According to SevenNet-0 (machine-learned potential), Ga₄PAs₂Sb (I4̄, tetragonal) has a shear modulus (VRH average) of 23.22 GPa, an isotropic Young's modulus in the Voigt–Reuss–Hill (VRH) scheme of 61.14 GPa, a C11 of 79.27 GPa, a C12 of 43.04 GPa, a C13 of 43.73 GPa and a C33 of 80.67 GPa.
According to DFT (r2SCAN), Mg₂Hg₃Te₅ (I4̄m2, tetragonal) has a shear modulus (VRH average) of 13.70 GPa, an isotropic Young's modulus in the Voigt–Reuss–Hill (VRH) scheme of 36.78 GPa, a C11 of 62.52 GPa, a C12 of 22.40 GPa and a C13 of 33.29 GPa.
At the SevenNet-0+D3(BJ) (machine-learned potential) level, SrGeF (R3̄m, rhombohedral) shows a shear modulus (VRH average) of 17.49 GPa, an isotropic Young's modulus in the Voigt–Reuss–Hill (VRH) scheme of 46.18 GPa, a ν (Hill average) of 0.321, a longitudinal acoustic velocity (polycrystalline average) of 3.777 km/s, a polycrystalline transverse sound velocity of 1.941 km/s and a Debye temperature from elastic wave velocities of 233.2 K.
According to EAM (force field), AlPtNi₁₂Cu₂ (I4/mmm, tetragonal) has a shear modulus (VRH average) of 71.47 GPa, an isotropic Young's modulus in the Voigt–Reuss–Hill (VRH) scheme of 187.7 GPa, a highest Γ-point phonon frequency of the simulation cell of 355.3 cm⁻¹, a formation energy referenced to the P4/mmm phases of PtNi₆Cu and AlNi₆Cu of 4.869 meV atom⁻¹, a ν (Hill average) of 0.313 and a longitudinal acoustic velocity (polycrystalline average) of 5.223 km/s.
At the DFT (PBEsol) level, Li₂Cd₂PSb (R3m, rhombohedral) shows a shear modulus (VRH average) of 28.69 GPa, an isotropic Young's modulus in the Voigt–Reuss–Hill (VRH) scheme of 72.16 GPa, a C11 of 86.78 GPa, a C12 of 32.65 GPa, a C13 of 27.36 GPa and a C33 of 98.84 GPa.
At the PET-OMat-S (machine-learned potential) level, Sc5Bi4S (I4/mmm) shows a shear modulus (VRH average) of 28.53 GPa, an isotropic Young's modulus in the Voigt–Reuss–Hill (VRH) scheme of 73.74 GPa, a C11 of 92.15 GPa, a C12 of 57.88 GPa, a C13 of 27.06 GPa and a C33 of 124.3 GPa.
At the MACE-MPA-0 (machine-learned potential) level, CdSn₅Te₆ (C2/m, monoclinic) shows a shear modulus (VRH average) of 18.76 GPa, an isotropic Young's modulus in the Voigt–Reuss–Hill (VRH) scheme of 48.38 GPa, a ν (Hill average) of 0.290, a longitudinal acoustic velocity (polycrystalline average) of 3.160 km/s, a polycrystalline transverse sound velocity of 1.719 km/s and a Debye temperature from elastic wave velocities of 179.7 K.
At the PET-OMat-S (machine-learned potential) level, SrMg₃Ag₂ (P6/mmm, hexagonal) shows a shear modulus (VRH average) of 17.67 GPa, an isotropic Young's modulus in the Voigt–Reuss–Hill (VRH) scheme of 46.07 GPa, a C11 of 54.98 GPa, a C12 of 25.60 GPa, a C13 of 30.89 GPa and a C33 of 72.50 GPa.
At the SevenNet-l3i5 (machine-learned potential) level, TaNi2B2 (I4/mmm) shows a shear modulus (VRH average) of 101.1 GPa, an isotropic Young's modulus in the Voigt–Reuss–Hill (VRH) scheme of 268.9 GPa, a C11 of 377.8 GPa, a C12 of 195.4 GPa, a C13 of 215.3 GPa and a C33 of 355.2 GPa.
According to PET-OMAD-S (machine-learned potential), W₃MoC₄ (P6̄m2, hexagonal) has a shear modulus (VRH average) of 244.4 GPa, an isotropic Young's modulus in the Voigt–Reuss–Hill (VRH) scheme of 596.8 GPa, a C11 of 626.4 GPa, a C12 of 185.9 GPa, a C13 of 197.0 GPa and a C33 of 821.1 GPa.
According to PET-MAD-S 1.6+D3(BJ) (machine-learned potential), RbLi₂F₃ (I4/mmm, tetragonal) has a shear modulus (VRH average) of 23.81 GPa, an isotropic Young's modulus in the Voigt–Reuss–Hill (VRH) scheme of 62.21 GPa and a ν (Hill average) of 0.307.
According to DFT (PBEsol), KHCl2 (I4/mcm) has a shear modulus (VRH average) of 8.46 GPa, an isotropic Young's modulus in the Voigt–Reuss–Hill (VRH) scheme of 21.43 GPa, a C11 of 30.05 GPa, a C12 of 15.27 GPa and a C13 of 7.70 GPa.
According to SevenNet-l3i5+D3(BJ) (machine-learned potential), Si3GeS4Se4 (Imm2) (remark: doubtful: it relaxed to a cell whose proportions differ from the given one's by over 8%) has a shear modulus (VRH average) of 8.17 GPa, an isotropic Young's modulus in the Voigt–Reuss–Hill (VRH) scheme of 21.13 GPa, a highest Γ-point phonon frequency of the simulation cell of 549.1 cm⁻¹, a formation energy referenced to the Cmmm phases of SiSSe and GeSSe of 1.490 meV atom⁻¹ and a ν (Hill average) of 0.293.
According to MACE-MPA-0 (machine-learned potential), Ba₂CoZnSe₆ (Fm3̄m, cubic) has a shear modulus (VRH average) of 4.48 GPa, an isotropic Young's modulus in the Voigt–Reuss–Hill (VRH) scheme of 13.04 GPa, a C11 of 67.31 GPa, a C12 of 38.51 GPa, a C44 of 1.48 GPa and a ν (Hill average) of 0.455.
According to PET-OMat-S (machine-learned potential), Fe₆SiGe (Pm3̄, cubic) (1 + 1 superlattice) has a shear modulus (VRH average) of 81.16 GPa, an isotropic Young's modulus in the Voigt–Reuss–Hill (VRH) scheme of 207.7 GPa, a highest Γ-point phonon frequency of the simulation cell of 369.9 cm⁻¹, a ν (Hill average) of 0.280, a longitudinal acoustic velocity (polycrystalline average) of 5.857 km/s and a polycrystalline transverse sound velocity of 3.239 km/s.